We ran r2SCAN meta-GGA on Mg₂Pd₂Pt₄P (#139) and found that its distance between the nearest platinum and phosphorus atoms is 2.21 Å, its distance between the nearest palladium and phosphorus atoms is 2.22 Å and its distance between the nearest magnesium and palladium atoms is 2.94 Å. We ran r2SCAN+U on K₄CuNp₃O₁₂ (#139) and found that its distance between the nearest neptunium and oxygen atoms is 1.87 Å, its distance between the nearest copper and oxygen atoms is 2.14 Å and its distance between the nearest potassium and oxygen atoms is 2.94 Å. We ran r2SCAN meta-GGA on Y2Pd2Al3 (C2/m) and found that its distance between the nearest palladium and aluminum atoms is 2.55 Å and its distance between the nearest yttrium and palladium atoms is 2.88 Å. We ran r2SCAN meta-GGA on Co₂Ni₃ (#139) and found that its nearest-neighbour spacing d(Co–Co) is 2.44 Å and its nearest-neighbour spacing d(Ni–Ni) is 2.44 Å. When Tl3AlCr2Se6 (C2/m) is calculated with r2SCAN meta-GGA, the distance between the nearest aluminum and selenium atoms is 2.57 Å, the distance between the nearest chromium and selenium atoms is 2.58 Å and the distance between the nearest thallium and selenium atoms is 3.28 Å. We ran r2SCAN meta-GGA on CoIrTe6 (R-3) and found that its distance between the nearest cobalt and tellurium atoms is 2.56 Å and its distance between the nearest iridium and tellurium atoms is 2.65 Å. We ran r2SCAN meta-GGA on Ba₂Cu₃O₂Se₂ (#139) and found that its distance between the nearest copper and oxygen atoms is 2.03 Å, its distance between the nearest copper and selenium atoms is 2.49 Å and its distance between the nearest barium and oxygen atoms is 2.71 Å. When Cu₃SbSe₄ (#31) is calculated with r2SCAN meta-GGA, the distance between the nearest copper and selenium atoms is 2.39 Å and the distance between the nearest antimony and selenium atoms is 2.58 Å.